First-principles data

r²SCAN predicts that Ca$_6$NiN$_5$ in P6$_3$/mcm, hexagonal has a net magnetic moment of 0.00 μB/atom. r²SCAN gives iron thioaluminate in Fd-3m, cubic a net magnetic moment of 0.00 μB/atom.